At the the Wannier-Mott model (on r²SCAN's masses and permittivity) level, Ba3AsP2 in P-62m (remark: by the Wannier-Mott model) shows a calculated Eb of the optical-gap exciton of 0.08 eV.